Simulation summary

Within optB88-vdW, Li3Al2 in R-3m is found to have a unit cell volume (hexagonal axes, Z = 3) of 241.8 Å³ and a volume per atom of 16.12 Å³.